Calculated properties

With HSE06, we obtain for La2Y2GePTe2 in P2/m a unit cell volume (8 atoms) of 233.2 Å³.

With LDA, we obtain for MgPtAs₂ in R3m a unit cell volume (hexagonal axes, Z = 3) of 278.0 Å³.

Calculations on V₂AlC MAX phase with SCAN+rVV10 yield a unit cell volume of 93.55 Å³ and a number of atoms in the cell of 8.

With PET-OMat-S (machine-learned potential), we obtain for Au₂In₂SnSb in R3m a unit-cell volume (hexagonal axes, 18 atoms) of 465.3 Å³ and a volume per atom of 25.85 Å³.

Calculations on Li₄Mn₃Ti₅O₁₆ in Cm with r2SCAN+U yield a conventional cell volume (56 atoms) of 580.2 Å³.

With HSE06+D3, we obtain for K2O in Pnma a conventional cell volume (Z = 4) of 220.9 Å³.

Calculations on HgCd₄Se₂Te₃ in R3m with HSE06 yield a unit cell volume (hexagonal axes) of 982.5 Å³ and a number of formula units Z of 3.

Calculations on Ba3BiSn2O9 in P-3m1 with r²SCAN yield a cell volume (15 atoms) of 224.6 Å³ and a volume per atom of 14.97 Å³.